Cu2BeGeTe4 in I-42m by DFT (r2SCAN) -> bulk modulus 56 GPa
Heusler ScNi2Al by DFT (r2SCAN) -> bulk modulus 145 GPa
LaPdGaN in P4/nmm by DFT (r2SCAN) -> bulk modulus 122 GPa
orthorhombic Mg4N2Se in Cmcm, orthorhombic by PET-OMat-S (machine-learned potential) -> bulk modulus 88 GPa
tetragonal Ti3Ni4Bi4 in I-42m, tetragonal by DFT (r2SCAN) -> bulk modulus 109 GPa
Ta2MoFe in P4/mmm by EAM (force field) -> bulk modulus 185 GPa
tetragonal La2ZnBi4 in P-4m2, tetragonal by DFT (r2SCAN) -> bulk modulus 54 GPa
monoclinic K2Ge2SiO7 in P21, monoclinic by r²SCAN+rVV10 -> bulk modulus 66 GPa